TM run on intermetallic TaPt12Al3 (P4/mmm), B_i^× center, 32-atom cell finished: DOS near EF (about ±0.4 eV) = 0.333 states/eV per atom
r2SCAN meta-GGA run on Ti4InAs3 (titanium indium arsenide) (P6_3/mmc), +3% biaxial strain in the (11-20) plane, other dimensions held finished: DOS near EF (about ±0.4 eV) = 0.700 states/eV per atom, energy difference ΔE with respect to the unstrained lattice = 22.64 meV/atom, ⟨σ∥⟩ (tension positive) = 6.450 GPa
rev-vdW-DF2 run on Hf8C3N2 (C2/m), Se_C center (site 2 of 2), 1 in 6 finished: DOS near EF (about ±0.4 eV) = 0.457 states/eV per atom
r2SCAN+SOC run on fluorite-type PtAl2 finished: DOS near EF (about ±0.4 eV) = 0.369 states/eV per atom
vdW-DF-cx run on ordered Sn0.4Ge0.2Si0.4 (C2/m) (remark: doubtful) finished: DOS near EF (about ±0.4 eV) = 0.162 states/eV per atom
LAK run on ordered Ta0.5Nb0.5W0.5Mo0.5 (Imm2) finished: DOS near EF (about ±0.4 eV) = 0.741 states/eV per atom
DFT-LDA run on Au2Ag2SnBi (I4mm), neutral Bi vacancy, 30-atom cell finished: DOS near EF (about ±0.4 eV) = 0.354 states/eV per atom
DFT (PBEsol) run on intermetallic CoCu6 (R-3m), Ag_Cu center (site 1 of 3), 4.17% Ag finished: DOS near EF (about ±0.4 eV) = 0.517 states/eV per atom, DOS spin polarization near EF = -36.74 %, net magnetic moment of the simulation cell (spin only) = 6.004 μ_B, max. atomic spin moment ms = 1.574 μ_B
DFT (PBEsol) run on ordered Hf2.5Zr0.5Ir2Cu (C2/m) (remark: doubtful: it relaxed to a cell whose proportions differ from the given one's by over 8%) finished: DOS near EF (about ±0.4 eV) = 0.620 states/eV per atom, Zr3Ir2Cu–Hf3Ir2Cu mixing energy (Cmmm endmembers as reference) = -2.937 meV/atom
DFT (PBEsol) run on Au3SnP7 (gold tin phosphide) (P2_1/m), Sb_Sn center, 1 in 4 finished: DOS near EF (about ±0.4 eV) = 0.131 states/eV per atom
HSE12s run on intermetallic TaMnRu2 (P4/mmm) finished: DOS near EF (about ±0.4 eV) = 0.374 states/eV per atom, DOS spin polarization near EF = 61.10 %, max. atomic spin moment ms = 4.325 μ_B
HSE06 hybrid DFT run on TiPo (P6_3/mmc), Hf_Ti center, 25% Hf finished: DOS near EF (about ±0.4 eV) = 0.501 states/eV per atom
SG4 run on TaMoC2 (P-6) finished: DOS near EF (about ±0.4 eV) = 0.308 states/eV per atom
DFT (PBEsol) run on Fe2Ga2Ge (iron gallium germanide) (C2/m) (remark: not the ground state) finished: DOS near EF (about ±0.4 eV) = 0.889 states/eV per atom, DOS spin polarization near EF = -52.37 %, max. atomic spin moment ms = 1.365 μ_B
AM05 run on CeCr2CSi2 (P4/mmm), neutral Si-on-C antisite, 24-atom cell (remark: doubtful: the result may have an error that comes from the set-up or the analysis) finished: DOS near EF (about ±0.4 eV) = 1.181 states/eV per atom
HSE06 hybrid DFT run on Pb5SnSe4Te2 (Pm) finished: DOS near EF (about ±0.4 eV) = 0.182 states/eV per atom
r2SCAN-L run on Cr2B (I4/mcm), Cl substituting for B, 12.5% Cl finished: DOS near EF (about ±0.4 eV) = 0.877 states/eV per atom
r2SCAN meta-GGA run on CaF2-type CoSi2, Ga_Co center, 1 in 8 finished: DOS near EF (about ±0.4 eV) = 0.215 states/eV per atom
TM run on MoSi2-type Au2Al finished: DOS near EF (about ±0.4 eV) = 0.236 states/eV per atom
r2SCAN meta-GGA run on Pt2Cu3 (C2/m), Co substituting for Pt, 1 in 12 finished: DOS near EF (about ±0.4 eV) = 0.524 states/eV per atom, DOS spin polarization near EF = -8.83 %, net magnetic moment of the simulation cell (spin only) = 2.613 μ_B, max. atomic spin moment ms = 2.155 μ_B
r2SCAN meta-GGA run on intermetallic LaRhPdGa2 (P4/nmm), Pd_Rh^× center, 30-atom cell finished: DOS near EF (about ±0.4 eV) = 0.547 states/eV per atom
HSE03 run on intermetallic SrMgRh4 (F-43m), V_Rh^× center, 24-atom cell finished: DOS near EF (about ±0.4 eV) = 0.606 states/eV per atom
DFT (PBEsol) run on Ca2CrO4 (calcium chromium oxide) (I4/mmm), spins alternating (110) planes finished: DOS near EF (about ±0.4 eV) = 0.501 states/eV per atom, max. atomic spin moment ms = 1.558 μ_B, energy referenced to the state obtained from a ferromagnetic (FM) initial guess = 61.64 meV per Cr atom
HISS run on intermetallic Zr3Pt5 (P4/mmm), Na_Zr center (14-fold site), 1 in 12 finished: DOS near EF (about ±0.4 eV) = 0.381 states/eV per atom
r2SCAN meta-GGA run on intermetallic Ni2In3 (P-3m1), Na_In center (11-fold site), 1 in 27 finished: DOS near EF (about ±0.4 eV) = 0.339 states/eV per atom
DFT (PBEsol) run on intermetallic Nb3VAu4Al4 (C2/m) finished: DOS near EF (about ±0.4 eV) = 0.776 states/eV per atom, DOS spin polarization near EF = 7.87 %, Γ-point frequency of the computational cell's topmost phonon branch = 339.3 cm⁻¹, max. atomic spin moment ms = 1.653 μ_B, NbAuAl–VAuAl mixing energy (P63/mmc endmembers as reference) = -0.133 meV/atom
HSE12s run on ZnAl2B6 (zinc aluminum boride) (P6_3/mmc) finished: DOS near EF (about ±0.4 eV) = 0.091 states/eV per atom
DFT (PBEsol) run on Nb11Mo (Cmmm) finished: DOS near EF (about ±0.4 eV) = 1.313 states/eV per atom
optB88-vdW run on ordered Sn0.4Si0.1Ge0.5 (Cm), In_Sn center (site 2 of 4), 1 in 12 finished: DOS near EF (about ±0.4 eV) = 0.127 states/eV per atom
r2SCAN meta-GGA run on Al4N2PAs (Cm) finished: DOS near EF (about ±0.4 eV) = 0.071 states/eV per atom, Γ-point frequency of the computational cell's topmost phonon branch = 662.0 cm⁻¹
r2SCAN meta-GGA run on intermetallic MnCu2Zn (P4/mmm), -1.5% biaxial strain in the (001) plane finished: DOS near EF (about ±0.4 eV) = 0.473 states/eV per atom, max. atomic spin moment ms = 3.698 μ_B
DFT (PBEsol) run on intermetallic TiFe6Sn6 (P6/mmm) (remark: not the ground state) finished: DOS near EF (about ±0.4 eV) = 0.861 states/eV per atom, DOS spin polarization near EF = -22.47 %, max. atomic spin moment ms = 2.144 μ_B